Computed values

We ran DFT-r2SCAN on FrLuTe$_2$ [P6$_3$/mmc] and found that its unit cell volume is 313.5 Å³, its number of atoms in the cell is 8 and its volume per atom is 39.18 Å³.
When GeZr$_3$C$_3$Sn [Amm2] is calculated with PET-MAD-S 1.6 (machine-learned potential), the unit cell volume (16 atoms) is 304.2 Å³.